First-principles data

## ordered Hg$_{0.4}$Zn$_{0.6}$Te (space group R3m)
Stillinger-Weber (force field) results
shear modulus (Hill average): 17.75 GPa
Young's modulus (Hill average): 47.48 GPa
elastic constant C11: 79.30 GPa
elastic constant C12: 38.47 GPa
elastic constant C13: 33.35 GPa
elastic constant C33: 71.45 GPa

## SrB$_{12}$H$_{12}$ (space group P31c), (11$\bar{2}$0) facet, H (out of BH$_2$) termination above H (out of BH), H, B (out of BH), BH, B, BH (out of BH$_2$) and BH, from the bulk band edges
DFT (r2SCAN) results
surface ionization energy: 8.09 eV

## Cs2RbCrH6 (space group Fm-3m)
DFT (r2SCAN) results
quadrupole coupling size (Rb): 0.028 MHz
highest NQR line (Rb): 0.014 MHz
field gradient Vzz (Cr): 0.00 ×10²¹ V/m²
field gradient Vzz (H): 0.70 ×10²¹ V/m²
field gradient's asymmetry (H): 0.00
quadrupole coupling size (H): 0.048 MHz

## V$_2$SiO$_4$ (space group Fd$\bar{3}$m), temperature: 300 K
r2SCAN+U results
frequency below which heat is carried (50%): 109 cm-1
frequency below which heat is carried (90%): 240 cm-1

## Hf$_4$O (space group Cmce)
DFT (r2SCAN) results
field gradient Vzz (O): 0.42 ×10²¹ V/m²
field gradient's asymmetry (O): 0.95
quadrupole coupling size (O): 0.262 MHz
highest NQR line (O): 0.070 MHz

## Sr$_2$NiZn (space group R3m)
r2SCAN+rVV10 results
interband ε2 (3 eV): 4.3
interband ε2 (5 eV): 1.3

## MoSi2-type Au$_2$Al, (110)-plane biaxial strain: +3%
DFT (r2SCAN) results
volume: 16.7 Å³ per atom

## NaTaO3 (space group R-3c), (01-18) surface
DFT (r2SCAN) results
surface ionization energy: 7.16 eV